Q: What does r2SCAN give for Hg4As5P3 [P1, no. 1]?
A: The unit cell volume (12 atoms) is 310.9 Å³.

Task: estimate the LDA result for Al4SbAs3 [Pm-3m, no. 221].
Answer: conventional cell volume 152.4 Å³ and number of formula units Z 1

Task: estimate the r2SCAN+rVV10 result for K2Cu2GeS4 [C222].
Answer: volume of the conventional unit cell 394.2 Å³ and number of formula units Z 2

Q: What does HSE06 give for PtAl15W8O48 [C2, no. 5]?
A: The unit cell volume (144 atoms) is 1348 Å³.

Q: What does r2SCAN+rVV10 give for Na2CuBe3P3 [P-6m2]?
A: The unit cell volume is 149.3 Å³, the number of formula units Z is 1 and the volume per atom is 16.59 Å³.

Q: What does HSE12s give for VWCuPt [Pmmm, no. 47]?
A: The unit cell volume (4 atoms) is 55.13 Å³ and the volume per atom is 13.78 Å³.

Task: estimate the PBEsol result for TaMnRh2 [P4/mmm].
Answer: conventional cell volume (Z = 3) 172.4 Å³

Task: estimate the PBE result for ScRh4Si2 [P42/mnm, no. 136].
Answer: unit cell volume 212.0 Å³ and number of atoms in the cell 14

Q: What does GAM give for Ag4TiTe4 [I-42m, no. 121]?
A: The unit cell volume (Z = 2) is 595.6 Å³.

Task: estimate the PBEsol result for MgSiP2 [R-3m].
Answer: unit cell volume (hexagonal axes, Z = 3) 196.6 Å³

Task: estimate the AM05 result for thortveitite (scandium pyrosilicate) [C2/m, no. 12].
Answer: volume of the unit cell 252.7 Å³, number of formula units Z 2 and volume per atom 11.49 Å³

Task: estimate the PBE result for CaGa4 [I4/mmm].
Answer: cell volume 209.7 Å³ and number of formula units Z 2

Task: estimate the r2SCAN result for RbMoSbO6 [Ima2, no. 46].
Answer: unit cell volume 550.8 Å³ and number of atoms in the cell 36

Q: What does r2SCAN give for GdHoCu2O2S2 [P4mm]?
A: The cell volume is 121.4 Å³, the number of atoms in the cell is 8 and the volume per atom is 15.17 Å³.

Q: What does HSE06 give for Ni2GeAs2TeO12 [P312]?
A: The unit cell volume is 182.7 Å³, the number of atoms in the cell is 18 and the volume per atom is 10.15 Å³.

Q: What does r2SCAN+rVV10 give for Ba3As14 [P21/c, no. 14]?
A: The volume of the unit cell is 946.6 Å³ and the number of formula units Z is 2.

Task: estimate the rVV10 result for Hf3S2Se2Te2 [C2/m].
Answer: volume of the conventional unit cell 491.8 Å³ and number of atoms in the cell 18

Task: estimate the AM05+SOC result for MgZnSn [F-43m].
Answer: volume of the conventional unit cell 257.8 Å³ and number of atoms in the cell 12

Task: estimate the r2SCAN+rVV10 result for AuNbSbTe4 [Cmc21, no. 36].
Answer: unit cell volume (Z = 4) 838.6 Å³

Task: estimate the r2SCAN result for Ta5Mo2 [P-1, no. 2].
Answer: unit cell volume 120.9 Å³ and number of atoms in the cell 7

Task: estimate the r2SCAN+rVV10 result for Mn5AgAs2 [I4/mmm].
Answer: unit cell volume (Z = 2) 248.2 Å³

Task: estimate the r2SCAN result for NdMgNi2 [Pmma, no. 51].
Answer: unit-cell volume 149.7 Å³ and number of formula units Z 2

Task: estimate the MACE-MPA-0 (machine-learned potential) result for TiCrN2 [P4/mmm, no. 123].
Answer: unit cell volume (4 atoms) 35.28 Å³

Q: What does r2SCAN give for SrAu2Sn3 [C2/m, no. 12]?
A: The volume of the conventional unit cell (Z = 4) is 622.1 Å³.